Computed values

With DFT (r2SCAN), we obtain for Y2CoCuC [P4/mmm] (on the lattice of Y2CoPdC) a mean nearest-neighbour distance of 2.319 Å and a Cu-site bond length averaged over the 8 nearest neighbours of 3.058 Å.
Calculations on the (11-20) facet of Sr2CdO3 [P-3m1] (10.6 Å thin film) with optB86b-vdW yield a surface electron affinity χ of 2.41 eV.
With r²SCAN+rVV10 with HSE06 band edges, we obtain for a F_Se center in HgCd2Te2Se [Cmc21] (under the most favorable growth conditions for the defect) an E_form (EF at midgap) of 0.89 eV.
Calculations on PrSbO4 [P21/c] (at 600 K) with DFT (r2SCAN) yield a median phonon mean free path for heat conduction of 9.8 nm, a median phonon group velocity (heat-carrying modes) of 2.9 km s⁻¹ and a τ_median of heat-conducting phonons of 3.2 ps.
Calculations on Ca2PtSn2 [C2/m] with DFT (r2SCAN) yield an intensity reflection coefficient at 450 nm of 50 %, an intensity reflection coefficient at 550 nm of 42 %, an intensity reflection coefficient at 633 nm of 45 % and an intensity reflection coefficient at 650 nm of 47 %.
Calculations on KNaUBr6 [P-31c] with r²SCAN+U yield a volume per atom of 37.5 Å³/atom.
Calculations on Y6PdCu5 [Cmmm] with DFT (r2SCAN) yield a Re εr at 633 nm wavelength of -2.7 and a dielectric loss factor ε″ at 633 nm wavelength of 6.1.
Calculations on a B_C-O_i pair in 4H-SiC with DFT (r2SCAN) yield a metastable ε(1+/0) − Ev of 1.40 eV and a metastable acceptor ionization energy (0/1-) of 1.45 eV.
With DFT (r2SCAN), we obtain for GeS2 [Fdd2] (uniaxial strain ε = -0.8% along [010]) a lowest zone-center optical phonon frequency (negative if imaginary) of 35.14 1/cm.
With r²SCAN + spin-orbit coupling, we obtain for CuScZrS4 [Imma] (remark: The undoped crystal's own electrons and holes change the coefficient by 10 μV/K or more up to 10¹⁹ per cm³ at 300 K, up to 10²⁰ at 600 K and up to 10²⁰ at 900 K, and the second set's often at heavier doping and lower temperature too. Those values, of which some even have their sign reversed, hang on the gap, and on giving electrons and holes the same relaxation time. r2SCAN usually makes a gap too narrow. HSE06 gives these bands a gap of 0.74 eV) an intrinsic Seebeck coefficient along the c axis at 300 K of -71 uV/K, an intrinsic Seebeck coefficient along the c axis at 600 K of -6 uV/K and an intrinsic Seebeck coefficient along the c axis at 900 K of 20 uV/K.
Calculations on ordered Mg0.5Cd0.5Se [R3m] (T = 300 K) with r²SCAN+rVV10 yield a phononic part of the thermal conductivity for heat flow along the crystallographic a axis of 8.0 W/m-K, a lattice thermal conductivity along [010] of 8.0 W/m-K and a LTC along the c-axis of 6.3 W/m-K.
With DFT (r2SCAN), we obtain for Sr3RhZn [Pmmn] an unscreened plasma frequency of 3.10 eV, a root-mean-square Fermi velocity of 4.55 ×10⁵ m/s, a figure of merit ρ0λ of 24.6 ×10⁻¹⁶ Ω m², a lowest plasma frequency ωp of 2.45 eV, a largest principal plasma frequency of 3.69 eV and a resistivity × MFP along the best axis of 19.8 ×10⁻¹⁶ Ω m².
Calculations on Nd(0001) on top of AlN(10-10) with r²SCAN+rVV10 (remark: this method failed a lab check: work of separation) yield an ideal work of separation of 2.44 J/m².
Calculations on BaHfIrAl [F-43m] with DFT (r2SCAN) (remark: doubtful) yield an E_form of 0.06 eV/atom.
Calculations on Ba2CdNbO6 [Fm-3m] with DFT (r2SCAN) yield an E_form of -2.58 eV/atom.
Calculations on Ti3IrCo2 [P4/mmm] with MACE-MPA-0 (machine-learned potential) (remark: doubtful: it relaxed to a cell whose proportions differ from the given one's by over 8%) yield a volume per atom of 13.8 Å³/atom.